We ran r2SCAN meta-GGA on hexagonal WSi2 [P6222] and found that its specific heat c at T = 300 K is 0.270 J/g·K.
When pseudobrookite-type MgO₅Ti₂ is calculated with r2SCAN meta-GGA, the specific heat c at T = 300 K is 0.741 J/g·K.
When 3R-S₂W [R3m] is calculated with r2SCAN+rVV10, the specific heat c at T = 300 K is 0.255 J/g·K.